First-principles data

Q: What does rVV10 give for TiMoRu3Ir3 (P4mm)?
A: The N(E) within ~0.2 eV of EF is 0.884 states/eV per atom.

Task: estimate the LAK result for Ag2In2Se3S (Pm) (ε_[010] = +2%, uniaxial).
Answer: N(E) within ~0.2 eV of EF 0.033 states/eV per atom

Q: What does WC give for NaZnAs (P-6m2)?
A: The N(E) within ~0.2 eV of EF is 0.025 states/eV per atom.

Q: What does LDA give for MnGaAl3 (Imma) (magnetic ordering: ferromagnetic)?
A: The N(E) within ~0.2 eV of EF is 0.519 states/eV per atom, the spin polarisation of the electronic states near the Fermi level is -2.40 % and the largest local magnetic moment (spin contribution) is 0.261 μ_B.

Task: estimate the PBEsol result for the (1 1 0) facet of CrMnRuSb (F-43m) (film thickness 6.5 Å).
Answer: N(E) within ~0.2 eV of EF 0.851 states/eV per atom and largest local magnetic moment (spin contribution) 3.784 μ_B

Q: What does LDA give for MgY2Al (Fm-3m)?
A: The N(E) within ~0.2 eV of EF is 0.589 states/eV per atom, the average vF is 3.268 10⁵ m/s, the isotropic shear modulus μ (Hill approximation) is 38.17 GPa, the E_VRH is 94.89 GPa, the C11 is 85.23 GPa and the C12 is 49.68 GPa.

Task: estimate the LAK result for Ba3GeN (Pm-3m) (on the lattice of Ba3SnN).
Answer: N(E) within ~0.2 eV of EF 1.547 states/eV per atom

Q: What does HSE06 give for NiAl (Imma)?
A: The N(E) within ~0.2 eV of EF is 0.166 states/eV per atom and the average vF is 9.636 10⁵ m/s.

Q: What does r2SCAN give for PtCu (Cmmm)?
A: The N(E) within ~0.2 eV of EF is 0.639 states/eV per atom and the energy difference ΔE with respect to the Pmmn phase is -6.62 meV/atom.

Q: What does v2-sregTM give for the (010) surface of Sc2Pt4AlGe (Amm2) (8.8 Å film)?
A: The N(E) within ~0.2 eV of EF is 0.420 states/eV per atom.

Task: estimate the HSE06 result for Ti4Mo3 (Cm).
Answer: N(E) within ~0.2 eV of EF 0.776 states/eV per atom

Q: What does HSE06 give for NbO (Pm-3m) (-0.5% uniaxial strain along [111])?
A: The N(E) within ~0.2 eV of EF is 0.233 states/eV per atom, the total energy per atom referenced to zero strain is 0.359 meV/atom and the stress along the uniaxial loading direction (positive for tension) is -1.808 GPa.

Task: estimate the mBEEF result for TaAlPt4 (F-43m).
Answer: N(E) within ~0.2 eV of EF 0.504 states/eV per atom

Task: estimate the PBEsol result for a (001)-cut slab of DyTiGe (~8 Å thick, outermost Dy replaced by Lu).
Answer: N(E) within ~0.2 eV of EF 0.765 states/eV per atom

Q: What does PBEsol give for TiNi4Sn3 (I4/mmm)?
A: The N(E) within ~0.2 eV of EF is 0.450 states/eV per atom.

Q: What does LDA give for SnSi8C (R3m)?
A: The N(E) within ~0.2 eV of EF is 0.109 states/eV per atom.